Computed values

NaNpGeO5 (space group C2/c, No. 15); DFT (r2SCAN); distance to the convex hull 45 meV per atom; energy of cohesion 5.46 eV per atom; crystallographic density Dx 5.89 g cm⁻³; E_form (SOC) -2.537 eV per atom
wolframite-type NiMoO4 (space group P2/c, No. 13), (001) facet, top layer O, then O; r²SCAN+U; outward relaxation of surface O atoms relative to the slab center -0.24 angstrom
AuSb3 (space group R-3m, No. 166); r²SCAN+rVV10; compression modulus 79 GPa
Cu2CdGeSe3S (space group Cm, No. 8), (010) facet, top layer CuSe, then CuSe, from the bulk band edges; DFT (r2SCAN); surface EA 5.31 eV